[r2SCAN+rVV10] tetragonal WB (001)/hexagonal Dy (0001) interface: work of interfacial separation = 3.92 J m-2, minimum interfacial distance = 2.41 Å, work function of WB minus that of Dy = 1.29 eV